{"compound": "Sr2GaGeN", "space_group": "P21/m", "method": "r2SCAN + spin-orbit coupling", "remark": "The undoped crystal's own electrons and holes change the coefficient by 10 μV/K or more up to 10¹⁸ per cm³ at 300 K, up to 10¹⁹ at 600 K and up to 10²⁰ at 900 K, and the second set's often at heavier doping and lower temperature too. Those values hang on the gap, and on giving electrons and holes the same relaxation time. r2SCAN usually makes a gap too narrow. HSE06 gives these bands a gap of 0.50 eV", "undoped conductivity over relaxation time (300 K) [×10¹⁸ per Ω m s]": 0.059, "undoped conductivity over relaxation time (600 K) [×10¹⁸ per Ω m s]": 1.2, "undoped conductivity over relaxation time (900 K) [×10¹⁸ per Ω m s]": 4.1}
{"compound": "ScCu2Ga4", "space_group": "R-3m", "method": "SevenNet-0 (machine-learned potential)", "remark": "doubtful: it relaxed to a cell whose proportions differ from the given one's by over 8%", "lowest optical phonon at the zone centre (negative if imaginary) [cm⁻¹]": 61.35}
{"compound": "BaIn2As2", "space_group": "P2/m", "method": "PBEsol", "calculated gap between filled and empty levels [eV]": 0.098}
{"compound": "LaHf2Ir2", "space_group": "I4/mmm", "method": "PBEsol + spin-orbit coupling", "resistivity at 300 K (a) [μΩ cm]": 43, "resistivity at 300 K (c) [μΩ cm]": 72}
{"compound": "SrMg2Ag4", "space_group": "I4/mmm", "system": "(100) surface plane, t_film = 10.7 Å", "method": "r2SCAN+SOC", "work function [eV]": 3.90}
{"compound": "Ca2Pd3AgAs4", "space_group": "P-4m2", "method": "r²SCAN", "remark": "metallic, and in good metals electrons carry most of the heat", "bulk over shear modulus": 4.08, "longitudinal sound speed [km/s]": 4.27, "transverse sound speed [km/s]": 1.84, "mean sound speed [km/s]": 2.07, "Debye temperature [K]": 229, "minimum lattice thermal conductivity [W/(m K)]": 0.61}
{"compound": "Cu2CdSn0.083Ge0.917Se4", "space_group": "I-42m", "system": "random solid solution", "method": "HSE06", "calculated band gap with spin-orbit coupling [eV]": 0.81, "calculated gap bowing [eV]": 0.07}
{"compound": "AlNbCl8", "space_group": "Cmcm", "method": "r2SCAN+rVV10", "lattice energy [kJ/mol]": 105.0, "lattice energy without the dispersion term [kJ/mol]": 34.2}
{"compound": "Co3Ni4B3", "space_group": "P6_3mc", "method": "r²SCAN", "density [g/cm³]": 8.20, "energy above competing phases [meV/atom]": 40, "cohesive energy [eV/atom]": 5.33, "states at Fermi level [per eV per atom]": 0.47}
{"compound": "BaCeN2", "space_group": "P63/mmc", "system": "(11-20) surface, 5.5 Å film", "method": "HSE06", "calculated band gap [eV]": 0.91}
{"compound": "CePtAl", "space_group": "Pnma", "method": "r²SCAN", "states at the Fermi level per eV per atom of its element (Ce 5d)": 0.54, "states at the Fermi level per eV per atom of its element (Ce 4f)": 1.62, "states at the Fermi level per eV per atom of its element (Pt 5d)": 0.11, "states at the Fermi level per eV per atom of its element (Al 3p)": 0.34}
{"compound": "V4Pd5", "space_group": "I4/mmm", "method": "r²SCAN", "states at the Fermi level per eV per atom of its element (V 3d)": 0.95, "states at the Fermi level per eV per atom of its element (Pd 4d)": 0.21}